{"compound": "TiAl₃ (001) (I4/mmm)/BaCu₂Se₂ (100) (Pnma)", "method": "r²SCAN+rVV10 with HSE06 band edges", "remark": "this method failed a lab check: a barrier's change between two metals on one substrate", "Schottky barrier height for electrons [eV]": 0.79, "Schottky barrier height for holes [eV]": 0.90}